DFT results

Sc3N2S (P-3m1) | r2SCAN meta-GGA | convex hull distance ΔE_hull: 29 meV/atom | cohesive energy: 6.23 eV per atom | density of states at the Fermi level: 0.20 per eV per atom | band value of the electronic specific heat coefficient: 2.82 mJ/(mol K²) | theoretical density: 4.06 g/cm3
Hf5PdSn3 (P63/mcm) | r2SCAN meta-GGA | convex hull distance ΔE_hull: 42 meV/atom | cohesive energy: 5.56 eV per atom | density of states at the Fermi level: 0.63 per eV per atom | band value of the electronic specific heat coefficient: 13.41 mJ/(mol K²) | theoretical density: 12.03 g/cm3 | spin-orbit-corrected formation energy per atom: -0.485 eV per atom
MgZn5 (P6/mmm) | r2SCAN meta-GGA | convex hull distance ΔE_hull: 58 meV/atom | cohesive energy: 1.54 eV per atom | density of states at the Fermi level: 0.30 per eV per atom | band value of the electronic specific heat coefficient: 4.26 mJ/(mol K²) | theoretical density: 6.12 g/cm3
Sc6Ga2O (Fm-3m) | r2SCAN meta-GGA | convex hull distance ΔE_hull: 47 meV/atom | cohesive energy: 4.68 eV per atom | density of states at the Fermi level: 0.73 per eV per atom | band value of the electronic specific heat coefficient: 15.48 mJ/(mol K²) | theoretical density: 4.21 g/cm3
Ni2Rh4Pt3 (C2/m) | r2SCAN meta-GGA | convex hull distance ΔE_hull: 38 meV/atom | cohesive energy: 5.38 eV per atom | density of states at the Fermi level: 1.15 per eV per atom | band value of the electronic specific heat coefficient: 24.39 mJ/(mol K²) | theoretical density: 14.95 g/cm3 | spin-orbit-corrected formation energy per atom: -0.034 eV per atom
Ca2ScHfSb4 (P2/m) | r²SCAN+rVV10 | convex hull distance ΔE_hull: 19 meV/atom | cohesive energy: 4.31 eV per atom | density of states at the Fermi level: 0.26 per eV per atom | band value of the electronic specific heat coefficient: 4.88 mJ/(mol K²) | theoretical density: 5.87 g/cm3 | spin-orbit-corrected formation energy per atom: -0.998 eV per atom
Ca3Ni6Zn2 (Im-3m) | r2SCAN meta-GGA | convex hull distance ΔE_hull: 30 meV/atom | cohesive energy: 3.55 eV per atom | density of states at the Fermi level: 0.72 per eV per atom | band value of the electronic specific heat coefficient: 18.7 mJ/(mol K²) | theoretical density: 5.79 g/cm3
ZrMn3B2 (P6/mmm) | r2SCAN meta-GGA | convex hull distance ΔE_hull: 152 meV/atom | cohesive energy: 5.01 eV per atom | density of states at the Fermi level: 0.42 per eV per atom | band value of the electronic specific heat coefficient: 6.00 mJ/(mol K²) | theoretical density: 6.76 g/cm3
Y3ScZn2 (Pmc21) | r2SCAN meta-GGA | convex hull distance ΔE_hull: 14 meV/atom | cohesive energy: 3.49 eV per atom | density of states at the Fermi level: 0.32 per eV per atom | band value of the electronic specific heat coefficient: 4.50 mJ/(mol K²) | theoretical density: 5.01 g/cm3
ScHf3N4 (Pm-3m) | r2SCAN meta-GGA | convex hull distance ΔE_hull: 7 meV/atom | cohesive energy: 7.29 eV per atom | density of states at the Fermi level: 0.26 per eV per atom | band value of the electronic specific heat coefficient: 4.80 mJ/(mol K²) | theoretical density: 11.49 g/cm3 | spin-orbit-corrected formation energy per atom: -2.002 eV per atom
V2MoSe6 (C2/m) | r²SCAN+rVV10 | convex hull distance ΔE_hull: 85 meV/atom | cohesive energy: 4.30 eV per atom | density of states at the Fermi level: 0.18 per eV per atom | band value of the electronic specific heat coefficient: 3.87 mJ/(mol K²) | theoretical density: 6.02 g/cm3
Sc6CrTe2 (P-62m) | r2SCAN meta-GGA | convex hull distance ΔE_hull: 7 meV/atom | cohesive energy: 4.19 eV per atom | density of states at the Fermi level: 0.64 per eV per atom | band value of the electronic specific heat coefficient: 13.59 mJ/(mol K²) | theoretical density: 4.70 g/cm3 | spin-orbit-corrected formation energy per atom: -0.608 eV per atom
BaNi2In2 (P4/nmm) | r2SCAN meta-GGA | convex hull distance ΔE_hull: 195 meV/atom | cohesive energy: 3.43 eV per atom | density of states at the Fermi level: 0.69 per eV per atom | band value of the electronic specific heat coefficient: 8.10 mJ/(mol K²) | theoretical density: 7.17 g/cm3
PdAu3Zn8 (P1) | r2SCAN meta-GGA | convex hull distance ΔE_hull: 82 meV/atom | cohesive energy: 2.36 eV per atom | density of states at the Fermi level: 0.25 per eV per atom | band value of the electronic specific heat coefficient: 7.2 mJ/(mol K²) | theoretical density: 10.55 g/cm3 | spin-orbit-corrected formation energy per atom: -0.189 eV per atom
Mg8PdAg2 (C2/m) | r2SCAN meta-GGA | convex hull distance ΔE_hull: 32 meV/atom | cohesive energy: 2.35 eV per atom | density of states at the Fermi level: 0.33 per eV per atom | band value of the electronic specific heat coefficient: 8.7 mJ/(mol K²) | theoretical density: 3.97 g/cm3
Sr2RhCu3Sn4 (P-4m2) | r2SCAN meta-GGA | convex hull distance ΔE_hull: 47 meV/atom | cohesive energy: 3.79 eV per atom | density of states at the Fermi level: 0.45 per eV per atom | band value of the electronic specific heat coefficient: 10.7 mJ/(mol K²) | theoretical density: 7.06 g/cm3 | spin-orbit-corrected formation energy per atom: -0.415 eV per atom
ZrRuB4 (Cmmm) | r2SCAN meta-GGA | convex hull distance ΔE_hull: 30 meV/atom | cohesive energy: 6.78 eV per atom | density of states at the Fermi level: 0.25 per eV per atom | band value of the electronic specific heat coefficient: 3.54 mJ/(mol K²) | theoretical density: 6.86 g/cm3
TaRu2Zn (P4/mmm) | r2SCAN meta-GGA | convex hull distance ΔE_hull: 0.0 meV/atom | cohesive energy: 5.91 eV per atom | density of states at the Fermi level: 0.50 per eV per atom | band value of the electronic specific heat coefficient: 4.68 mJ/(mol K²) | theoretical density: 12.83 g/cm3 | spin-orbit-corrected formation energy per atom: -0.412 eV per atom
Sc2Co3Ga9 (C2/c) | r2SCAN meta-GGA | convex hull distance ΔE_hull: 0.0 meV/atom | cohesive energy: 3.84 eV per atom | density of states at the Fermi level: 0.39 per eV per atom | band value of the electronic specific heat coefficient: 12.9 mJ/(mol K²) | theoretical density: 7.28 g/cm3
La4NiCl5 (Immm) | r²SCAN+rVV10 | convex hull distance ΔE_hull: 17 meV/atom | cohesive energy: 4.84 eV per atom | density of states at the Fermi level: 0.34 per eV per atom | band value of the electronic specific heat coefficient: 7.9 mJ/(mol K²) | theoretical density: 4.82 g/cm3
Ti3V2Si3 (P63/mcm) | r2SCAN meta-GGA | convex hull distance ΔE_hull: 0.0 meV/atom | density of states at the Fermi level: 0.44 per eV per atom | band value of the electronic specific heat coefficient: 8.32 mJ/(mol K²) | theoretical density: 4.79 g/cm3
Ba2Pd6GaAs (R-3m) | r2SCAN meta-GGA | convex hull distance ΔE_hull: 31 meV/atom | cohesive energy: 4.15 eV per atom | density of states at the Fermi level: 0.14 per eV per atom | band value of the electronic specific heat coefficient: 3.3 mJ/(mol K²) | theoretical density: 8.01 g/cm3
TiVMo (P3m1) | r2SCAN meta-GGA | convex hull distance ΔE_hull: 24 meV/atom | cohesive energy: 5.07 eV per atom | density of states at the Fermi level: 0.85 per eV per atom | band value of the electronic specific heat coefficient: 6.03 mJ/(mol K²) | theoretical density: 7.12 g/cm3
SrAu5Al2 (Immm) | r2SCAN meta-GGA | convex hull distance ΔE_hull: 44 meV/atom | cohesive energy: 3.77 eV per atom | density of states at the Fermi level: 0.33 per eV per atom | band value of the electronic specific heat coefficient: 6.24 mJ/(mol K²) | theoretical density: 11.51 g/cm3 | spin-orbit-corrected formation energy per atom: -0.522 eV per atom